Compound & Space group & Case & Theory & Remark & Result & experiment \\
\hline
TaVSe$_{3}$ & C2/m & - & r²SCAN+rVV10 & - & largest on-site spin moment (sphere-integrated) 0.68 μ_B & - \\
CdSbP & C2 & +1.5% uniaxial strain along [100] & hybrid DFT (HSE06) & - & lowest optical phonon frequency at Γ (imaginary shown as negative) 50.95 cm-1 & - \\
Pd$_{3}$PtIn$_{4}$ & R3 & - & DFT (r2SCAN) & - & average QTAIM charge of Pd -0.54 e; average QTAIM charge of Pt -0.97 e; average QTAIM charge of In 0.65 e & - \\
YRhGe$_{3}$ & Pmn2$_{1}$ & - & DFT (r2SCAN) & - & Y 4d PDOS per atom integrated over occupied states 2.1; E$_{F}$-referenced center of mass of the occupied Y 4d partial DOS -2.81 eV; Rh 4d PDOS per atom integrated over occupied states 8.4; E$_{F}$-referenced center of mass of the occupied Rh 4d partial DOS -3.03 eV; Ge 4s PDOS per atom integrated over occupied states 1.4; E$_{F}$-referenced center of mass of the occupied Ge 4s partial DOS -8.53 eV & - \\
SiF$_{4}$ & I$\bar{4}$3m & - & DFT (r2SCAN) & - & E$_{g}$ (r2SCAN, no SOC) 8.89 eV & - \\
ZnSb & P2$_{1}$/c & - & r²SCAN+rVV10 & - & average QTAIM charge of Zn 0.30 e; average QTAIM charge of Sb -0.30 e & - \\
stannite-type Cu$_{2}$HgSnS$_{4}$ & - & Pb on the Cu site (Pb$_{Cu}$), 1 in 8 & DFT (r2SCAN) & - & a 5.694 angstrom; cell length c 11.11 angstrom; mean dopant–neighbour distance over the 4 closest atoms 2.787 angstrom; change in cell volume per atom 5.513 % & - \\
TaMo$_{5}$ & Cmmm & - & DFT (r2SCAN) & - & 400–700 nm absorption cross section per volume of a sphere in water in the small-particle limit 9.8 μm²/μm³; 700–1350 nm absorption cross section per volume of a sphere in water in the small-particle limit 4.1 μm²/μm³ & - \\
La$_{3}$Sb$_{3}$N & C2/m & - & r²SCAN+rVV10 & - & average atomic basin volume of lanthanum from Bader analysis 23.6 Å³; average atomic basin volume of antimony from Bader analysis 39.2 Å³; average atomic basin volume of nitrogen from Bader analysis 15.4 Å³ & - \\
CrMnSb$_{2}$O$_{8}$ & Cmmm & neutral He interstitial (He$_{i}$), 24-atom cell & DFT (r2SCAN) & not the ground state & largest atomic shift in the host crystal 0.288 angstrom & - \\
Sn$_{2}$AsSe & R$\bar{3}$m & - & r²SCAN+rVV10 & - & average atomic basin volume of tin from Bader analysis 22.3 Å³; average atomic basin volume of arsenic from Bader analysis 26.4 Å³; average atomic basin volume of selenium from Bader analysis 28.4 Å³ & - \\
V$_{5}$W$_{4}$Mn & P4/mmm & - & DFT (r2SCAN) & - & ħω_p 5.67 eV; root-mean-square Fermi velocity 5.15 ×10⁵ m/s; ρ$_{0λ}$ product 8.72 ×10⁻¹⁶ Ω m²; lowest plasma frequency ω$_{p}$ 4.20 eV; max. plasma freq. 6.28 eV; ρ$_{0λ}$ along the best axis 7.04 ×10⁻¹⁶ Ω m² & - \\
Sr$_{5}$Bi$_{3}$F & I4/mcm & electrons in the conduction band & r²SCAN + spin-orbit coupling & The undoped crystal's own electrons and holes change the coefficient by 10 μV/K or more up to 10¹⁸ per cm³ at 300 K, up to 10¹⁹ at 600 K and up to 10²⁰ at 900 K, and the second set's often at heavier doping and lower temperature too. Those values, of which some even have their sign reversed, hang on the gap, and on giving electrons and holes the same relaxation time. r2SCAN usually makes a gap too narrow. HSE06 gives these bands a gap of 0.01 eV & Seebeck coefficient at 300 K and a carrier concentration of 1e+18 cm⁻³ -155 μV/K; Seebeck coefficient at 300 K and a carrier concentration of 1e+19 cm⁻³ -81 μV/K; Seebeck coefficient at 300 K and a carrier concentration of 1e+20 cm⁻³ -92 μV/K; Seebeck coefficient at 300 K and a carrier concentration of 1e+21 cm⁻³ -27 μV/K & - \\
ClCrCsO3 & Pnma & - & r²SCAN shifted to the HSE06 gap & - & optical absorption edge at 1 μm⁻¹ (direct transitions only) 4.44 eV; calculated absorption onset energy minus bandgap 0.05 eV; optical absorption edge at 10 μm⁻¹ (direct transitions only) 4.57 eV; α at 589 nm (direct transitions only) 0.00 per μm; ideal solar cell efficiency for a 0.5 μm thick absorber with direct absorption only 0.0 % & - \\
Zn(NO$_{3}$)$_{2}$ & R$\bar{3}$ & - & DFT (r2SCAN) & - & energy above hull (E$_{hull}$) 0.0 meV atom⁻¹; cohesive energy E$_{c}$ 3.71 eV/atom; D$_{calc}$ 3.10 g/cm3 & - \\
bixbyite In$_{2}$O$_{3}$ (201) & - & outermost layer a half-occupied layer of O, subsurface O (out of InO$_{2}$), In, InO (out of InO$_{2}$), a half-occupied layer of O and O, from the bulk band edges & DFT (r2SCAN) & - & surface ionization energy 7.08 eV & In2O3 (Ia-3): surface ionisation energy 8.15 eV \\